DFT results

| formula | space group | functional | result |
|---|---|---|---|
| orthorhombic copper germanium selenide | - | DFT-r2SCAN | unit cell volume 258.8 Å³; number of formula units Z 2; volume per atom 21.57 Å³ |
| ScFe₃C₂ | P6/mmm, No. 191 | DFT-r2SCAN | unit cell volume 58.68 Å³; number of formula units Z 1 |
| AuAg₃Sn₄ | P2/m, No. 10 | RPBE | unit cell volume 197.7 Å³; number of atoms in the cell 8; volume per atom 24.71 Å³ |
| Sr6Ru2ZnO12 | C2/m | PET-OMAD-S+D3(BJ) (machine-learned potential) | unit cell volume (42 atoms) 554.2 Å³ |
| Hf3B4 | Immm | vdW-DF3-opt2 | unit cell volume (14 atoms) 161.4 Å³ |
| Ba₅Ca₂Th₂O₁₁ | I4/mmm, No. 139 | DFT-r2SCAN | unit cell volume 728.4 Å³; number of formula units Z 2 |
| Zn₂TeS | Cm, No. 8 | DFT-r2SCAN | unit cell volume 380.0 Å³; number of atoms in the cell 16 |
| Al3BP4 | P-4m2 | MACE-MPA-0 (machine-learned potential) | unit cell volume 147.4 Å³; number of formula units Z 1 |